Computed values

formula & symmetry & functional & result & expt. \\
\hline
SrPtSnGe2 & I4mm & r2SCAN & E$_{hull}$ 32 meV atom⁻¹; cohesive energy E$_{c}$ 4.32 eV/atom; total density of states (TDOS) at E$_{F}$ 0.34 per eV per atom; γ$_{band}$ 4.00 mJ/(mol K²); calculated density 8.05 g cm⁻³; formation enthalpy with spin-orbit coupling -0.615 eV/atom & - \\
Ni$_{4}$PdCu$_{7}$ & P$\bar{1}$ & r2SCAN & E$_{hull}$ 64 meV atom⁻¹; cohesive energy E$_{c}$ 4.13 eV/atom; total density of states (TDOS) at E$_{F}$ 0.69 per eV per atom; γ$_{band}$ 19.4 mJ/(mol K²); calculated density 9.54 g cm⁻³ & - \\
Hf$_{2}$TiN$_{3}$ & Immm & r2SCAN & E$_{hull}$ 36 meV atom⁻¹; cohesive energy E$_{c}$ 7.19 eV/atom; total density of states (TDOS) at E$_{F}$ 0.28 per eV per atom; γ$_{band}$ 3.90 mJ/(mol K²); calculated density 11.2 g cm⁻³; formation enthalpy with spin-orbit coupling -1.887 eV/atom & - \\
Mo$_{3}$MnB$_{4}$ & Pmm2 & r2SCAN & E$_{hull}$ 10 meV atom⁻¹; cohesive energy E$_{c}$ 6.11 eV/atom; total density of states (TDOS) at E$_{F}$ 0.32 per eV per atom; γ$_{band}$ 6.08 mJ/(mol K²); calculated density 8.07 g cm⁻³ & - \\
SrCeNi2P2 & P-3m1 & r2SCAN & E$_{hull}$ 9 meV atom⁻¹; cohesive energy E$_{c}$ 4.77 eV/atom; total density of states (TDOS) at E$_{F}$ 0.97 per eV per atom; γ$_{band}$ 13.68 mJ/(mol K²); calculated density 6.00 g cm⁻³ & - \\
Mn$_{2}$N & P4$_{2}$/mnm & r2SCAN & E$_{hull}$ 5 meV atom⁻¹; cohesive energy E$_{c}$ 4.24 eV/atom; total density of states (TDOS) at E$_{F}$ 0.29 per eV per atom; γ$_{band}$ 2.04 mJ/(mol K²); calculated density 6.03 g cm⁻³ & Mn2N (phase not stated): density 6.51 g/cm³ (X-ray) \\
ordered Mg$_{1.5}$Zn$_{1.5}$Au & Cmcm & r2SCAN & E$_{hull}$ 62 meV atom⁻¹; cohesive energy E$_{c}$ 2.36 eV/atom; total density of states (TDOS) at E$_{F}$ 0.31 per eV per atom; γ$_{band}$ 2.92 mJ/(mol K²); calculated density 7.92 g cm⁻³; formation enthalpy with spin-orbit coupling -0.326 eV/atom & - \\
ZrCrAl$_{6}$ & P4/mmm & r2SCAN & E$_{hull}$ 29 meV atom⁻¹; cohesive energy E$_{c}$ 4.18 eV/atom; total density of states (TDOS) at E$_{F}$ 0.33 per eV per atom; γ$_{band}$ 6.32 mJ/(mol K²); calculated density 3.94 g cm⁻³ & - \\
SrMg$_{2}$Au$_{2}$Zn$_{2}$ & R$\bar{3}$m & r2SCAN & E$_{hull}$ 25 meV atom⁻¹; cohesive energy E$_{c}$ 2.64 eV/atom; total density of states (TDOS) at E$_{F}$ 0.44 per eV per atom; γ$_{band}$ 7.28 mJ/(mol K²); calculated density 7.26 g cm⁻³; formation enthalpy with spin-orbit coupling -0.518 eV/atom & - \\
Nb$_{3}$ZnN & Cmcm & r2SCAN & E$_{hull}$ 60 meV atom⁻¹; cohesive energy E$_{c}$ 5.78 eV/atom; total density of states (TDOS) at E$_{F}$ 0.44 per eV per atom; γ$_{band}$ 5.15 mJ/(mol K²); calculated density 8.24 g cm⁻³ & - \\
NaBa$_{5}$Pd$_{2}$ & Immm & r2SCAN & E$_{hull}$ 24 meV atom⁻¹; cohesive energy E$_{c}$ 2.75 eV/atom; total density of states (TDOS) at E$_{F}$ 0.72 per eV per atom; γ$_{band}$ 13.52 mJ/(mol K²); calculated density 4.27 g cm⁻³ & - \\
SrTiSb$_{2}$ & R$\bar{3}$m & r2SCAN+rVV10 & E$_{hull}$ 58 meV atom⁻¹; cohesive energy E$_{c}$ 3.92 eV/atom; total density of states (TDOS) at E$_{F}$ 0.28 per eV per atom; γ$_{band}$ 2.68 mJ/(mol K²); calculated density 5.62 g cm⁻³; formation enthalpy with spin-orbit coupling -0.815 eV/atom & - \\
CuPtCl5 & C2/c & r2SCAN+rVV10 & E$_{hull}$ 67 meV atom⁻¹; cohesive energy E$_{c}$ 3.05 eV/atom; total density of states (TDOS) at E$_{F}$ 0.60 per eV per atom; γ$_{band}$ 9.80 mJ/(mol K²); calculated density 4.50 g cm⁻³; formation enthalpy with spin-orbit coupling -0.653 eV/atom & - \\
La$_{2}$PtZn$_{4}$Ga$_{3}$ & P$\bar{4}$m2 & r2SCAN & E$_{hull}$ 58 meV atom⁻¹; cohesive energy E$_{c}$ 3.42 eV/atom; total density of states (TDOS) at E$_{F}$ 0.53 per eV per atom; γ$_{band}$ 12.4 mJ/(mol K²); calculated density 8.06 g cm⁻³; formation enthalpy with spin-orbit coupling -0.616 eV/atom & - \\
La$_{5}$Fe$_{3}$In$_{2}$ & I2$_{1}$3 & r2SCAN & E$_{hull}$ 284 meV atom⁻¹; cohesive energy E$_{c}$ 3.87 eV/atom; total density of states (TDOS) at E$_{F}$ 0.82 per eV per atom; γ$_{band}$ 19.3 mJ/(mol K²); calculated density 6.76 g cm⁻³ & - \\
BaRh4Sn6 & I-42m & r2SCAN & E$_{hull}$ 0.0 meV atom⁻¹; cohesive energy E$_{c}$ 4.51 eV/atom; total density of states (TDOS) at E$_{F}$ 0.29 per eV per atom; γ$_{band}$ 7.5 mJ/(mol K²); calculated density 8.63 g cm⁻³; formation enthalpy with spin-orbit coupling -0.564 eV/atom & - \\
BaLaPd$_{2}$Sb$_{2}$ & P$\bar{3}$m1 & r2SCAN+rVV10 & E$_{hull}$ 0.0 meV atom⁻¹; cohesive energy E$_{c}$ 4.65 eV/atom; total density of states (TDOS) at E$_{F}$ 0.27 per eV per atom; γ$_{band}$ 3.84 mJ/(mol K²); calculated density 7.38 g cm⁻³; formation enthalpy with spin-orbit coupling -1.159 eV/atom & - \\
MgVIr2 & P4/mmm & r2SCAN & E$_{hull}$ 8 meV atom⁻¹; cohesive energy E$_{c}$ 5.70 eV/atom; total density of states (TDOS) at E$_{F}$ 0.58 per eV per atom; γ$_{band}$ 5.48 mJ/(mol K²); calculated density 13.25 g cm⁻³; formation enthalpy with spin-orbit coupling -0.529 eV/atom & - \\
Pt$_{3}$In$_{2}$As & Cmcm & r2SCAN & E$_{hull}$ 44 meV atom⁻¹; cohesive energy E$_{c}$ 4.67 eV/atom; total density of states (TDOS) at E$_{F}$ 0.34 per eV per atom; γ$_{band}$ 4.86 mJ/(mol K²); calculated density 12.87 g cm⁻³; formation enthalpy with spin-orbit coupling -0.522 eV/atom & - \\
LaRhIrSnP & P4/nmm & r2SCAN & E$_{hull}$ 59 meV atom⁻¹; cohesive energy E$_{c}$ 5.58 eV/atom; total density of states (TDOS) at E$_{F}$ 0.36 per eV per atom; γ$_{band}$ 4.20 mJ/(mol K²); calculated density 9.89 g cm⁻³; formation enthalpy with spin-orbit coupling -0.945 eV/atom & - \\
ordered Ta$_{0.5}$Nb$_{2.5}$Sn & P$\bar{4}$m2 & r2SCAN & E$_{hull}$ 0.0 meV atom⁻¹; cohesive energy E$_{c}$ 6.03 eV/atom; total density of states (TDOS) at E$_{F}$ 1.18 per eV per atom; γ$_{band}$ 11.08 mJ/(mol K²); calculated density 9.84 g cm⁻³; formation enthalpy with spin-orbit coupling -0.206 eV/atom & - \\
Ba$_{4}$InSb$_{4}$ & P4$_{2}$/nmc & r2SCAN+rVV10 & E$_{hull}$ 60 meV atom⁻¹; cohesive energy E$_{c}$ 3.61 eV/atom; total density of states (TDOS) at E$_{F}$ 0.59 per eV per atom; γ$_{band}$ 12.42 mJ/(mol K²); calculated density 5.20 g cm⁻³; formation enthalpy with spin-orbit coupling -1.097 eV/atom & - \\
Mg4PdPt3 & R-3m & r2SCAN & E$_{hull}$ 17 meV atom⁻¹; cohesive energy E$_{c}$ 4.35 eV/atom; total density of states (TDOS) at E$_{F}$ 0.37 per eV per atom; γ$_{band}$ 6.96 mJ/(mol K²); calculated density 10.57 g cm⁻³; formation enthalpy with spin-orbit coupling -0.820 eV/atom & - \\
Zr$_{6}$CrBi$_{2}$ & P$\bar{6}$2m & r2SCAN & E$_{hull}$ 4 meV atom⁻¹; cohesive energy E$_{c}$ 4.97 eV/atom; total density of states (TDOS) at E$_{F}$ 0.67 per eV per atom; γ$_{band}$ 14.22 mJ/(mol K²); calculated density 8.22 g cm⁻³; formation enthalpy with spin-orbit coupling -0.263 eV/atom & - \\